| formula | space group | functional | result |
|---|---|---|---|
| Cd3Ag3Al2 | P-62m | DFT (PBEsol) | unit cell volume (8 atoms) 152.4 Å³ |
| Cu5V2O8 | P21/c | r2SCAN+U | unit-cell volume (30 atoms) 382.2 Å³ |